Calculated properties

crystal & symmetry & functional & result \\
\hline
InOBr & Pmmn & vdW-DF-cx & unit cell volume 130.0 Å³; number of formula units Z 2 \\
bromine azide (N$_{3}$Br) & Pmc2$_{1}$ & r2SCAN+D4 & unit cell volume (8 atoms) 202.6 Å³ \\
T-yttrium tantalate & - & DFT (PBEsol) & unit cell volume 290.6 Å³; number of atoms in the cell 24; volume per atom 12.11 Å³ \\
CsSr$_{2}$SbO$_{5}$ & Immm & vdW-DF3-opt1 & unit cell volume (18 atoms) 295.2 Å³ \\
Cd$_{3}$Se$_{2}$Te & P3m1 & SevenNet-0 (machine-learned potential) & unit cell volume 191.8 Å³; number of atoms in the cell 6 \\
Ba$_{3}$CaSb$_{2}$ (barium calcium antimonide) & Immm & r2SCAN+rVV10 & unit cell volume 483.1 Å³; number of formula units Z 2 \\
Ru-Pt-Cu-Al compound RuPtCuAl & F-43m & HISS & unit cell volume (16 atoms) 210.5 Å³ \\
LiAg$_{2}$Ge (lithium silver germanide) & Fm-3m & SevenNet-l3i5 (machine-learned potential) & unit cell volume (Z = 4) 267.2 Å³ \\